| Crystal | Symmetry | Theory | Result |
|---|---|---|---|
| orthorhombic TaCuGe | Pnma, orthorhombic | PET-OMAD-S (machine-learned potential) | unit-cell volume (12 atoms) 172.7 Å³ |
| rhombohedral InSbNi2O6 | R3, rhombohedral | DFT-PBEsol | unit cell volume (hexagonal axes, Z = 3) 327.6 Å³ |
| orthorhombic Co4ZrTaSi4 | Cmmm, orthorhombic | r²SCAN+SOC | conventional cell volume (20 atoms) 256.9 Å³; volume per atom 12.84 Å³ |
| tetragonal Nb2WAl | P4/mmm, tetragonal | rMS-RPBEl | cell volume 67.36 Å³; number of atoms in the cell 4 |
| cubic LaAlO3 | - | AM05 | volume of the unit cell (Z = 1) 53.72 Å³ |
| orthorhombic Pb2HfSnO6 | Pmm2, orthorhombic | SevenNet-l3i5 (machine-learned potential) | conventional cell volume 143.9 Å³; number of formula units Z 1 |
| trigonal Se | P3121, trigonal | DFT (LDA) | conventional cell volume 70.65 Å³; number of atoms in the cell 3 |
| α-Ti | P63/mmc | DFT (LDA) | unit cell volume (2 atoms) 32.18 Å³ |
| InGa4P4Sb | Cm | DFT-PBEsol | unit cell volume 452.3 Å³; number of formula units Z 2 |
| trigonal MgZn3O4 | P3m1, trigonal | DFT-PBEsol | conventional cell volume 94.84 Å³; number of formula units Z 1; volume per atom 11.86 Å³ |
| tetragonal Ag2HgI4 | I-4, tetragonal | r²SCAN+D4 | unit-cell volume 518.6 Å³; number of formula units Z 2; volume per atom 37.04 Å³ |
| tetragonal Ba2SeS | P4/mmm, tetragonal | PBEsol+D3 | unit-cell volume (4 atoms) 132.3 Å³ |
| Hf4Mo2CN5 | P-3m1 | PW91 | unit cell volume (12 atoms) 136.9 Å³ |
| orthorhombic Sc4Li2AlGa3 | Amm2, orthorhombic | PET-OMAD-S (machine-learned potential) | unit cell volume 380.3 Å³; number of formula units Z 2 |
| AuAsO4 | C2/c | DFT-r2SCAN | volume of the conventional unit cell (Z = 4) 368.5 Å³; volume per atom 15.35 Å³ |
| BaPt2Al2 | P4/nmm | DFT-r2SCAN | unit cell volume 210.3 Å³; number of formula units Z 2 |
| tetragonal NaNbO3 | P4/mbm | rev-vdW-DF2 | cell volume 121.4 Å³; number of atoms in the cell 10 |
| Rb2SrMgP2 | Ibam | r²SCAN+rVV10 | unit cell volume 750.5 Å³; number of formula units Z 4 |
| cubic Mg3NiO4 | Pm-3m, cubic | MACE-MPA-0+D3(BJ) (machine-learned potential) | unit cell volume (Z = 1) 74.66 Å³ |
| orthorhombic Cs8AgAuBr6 | Immm, orthorhombic | PET-OMAD-S (machine-learned potential) | cell volume 1498 Å³; number of formula units Z 2 |
| rhombohedral CsNa2P | R-3m, rhombohedral | HSEsol | unit cell volume (hexagonal axes, Z = 3) 374.9 Å³ |
| matlockite-type PbFI | - | DFT-PBE | conventional cell volume (Z = 2) 180.1 Å³ |
| HgNb6Te8 | P-3 | r²SCAN+rVV10 | cell volume V (15 atoms) 365.2 Å³ |
| rhombohedral Na3InCl6 | R3, rhombohedral | r²SCAN+SOC | volume of the unit cell (hexagonal axes) 748.2 Å³; number of formula units Z 3 |